Task: estimate the r2SCAN result for Sc5SiSe5 (space group C2/m).
Answer: elastic stiffness constant C46 -0.3 GPa